Simulation summary

When F18Sr2Zn7 in P-1 is calculated with r2SCAN, the electric field gradient Vzz at Sr is 2.58 ×10²¹ V/m², the EFG asymmetry parameter η at the Sr site is 0.48, the absolute value of eQV_zz/h at the strontium nucleus is 19.0 MHz and the highest NQR transition frequency for Sr is 3.11 MHz.

We ran r2SCAN on Cd3Ti5N4 in P63/mmc and found that its magnetization M is 0.00 μB per atom.

We ran r2SCAN+U on Li2NiMn2O6 in Cmce and found that its electron m* (∥ b) is 3.7 m_0 and its conduction-band effective mass along a is 6.7 m_0.

When FeMn2S3 in P4/nmm (double counting: following, bands: pbesol, kelvin: 600) is calculated with PBEsol+DMFT at 600 K, the spectral weight on magnetic ions normalised to the total at the poorer edge of the DMFT energy gap, assigned 0 if there is no gap or a broad band sets it is 0.00 %.